DFT results

With r²SCAN, we obtain for Zn$_{17}$HfLa (space group R3m, rhombohedral) a mean Bader basin volume (La) of 21.4 Å³, a mean Bader basin volume (Hf) of 17.6 Å³ and a mean Bader basin volume (Zn) of 14.9 Å³.